Calculated properties

Compound  Space group  Method  Remark  Result
CuInP2Se6  P-31c, No. 163  r2SCAN + spin-orbit coupling  The undoped crystal's own electrons and holes change the coefficient by 10 μV/K or more up to 10¹⁹ per cm³ at 600 K and up to 10²⁰ at 900 K, and the second set's often at heavier doping and lower temperature too. Those values, of which some even have their sign reversed, hang on the gap, and on giving electrons and holes the same relaxation time. r2SCAN usually makes a gap too narrow  Seebeck coefficient at zero doping and T = 300 K -763 μV/K; Seebeck coefficient at zero doping and T = 600 K -396 μV/K; Seebeck coefficient at zero doping and T = 900 K -296 μV/K
Sr2VN3  C2/c, No. 15  r2SCAN + spin-orbit coupling  -  intrinsic Seebeck coefficient along the direction of highest electrical conductivity at 900 K -548 μV/K; intrinsic thermopower along the third most conductive direction at 900 K 158 μV/K
Bi2S3  R-3m, No. 166  HSE06 + spin-orbit coupling  -  Seebeck coefficient at zero doping and T = 300 K -516 μV/K; Seebeck coefficient at zero doping and T = 600 K -227 μV/K; Seebeck coefficient at zero doping and T = 900 K -144 μV/K
ordered InSb0.5P0.5  I-42d, No. 122  HSE06 + spin-orbit coupling  -  Seebeck coefficient at zero doping and T = 600 K -448 μV/K; Seebeck coefficient at zero doping and T = 900 K -293 μV/K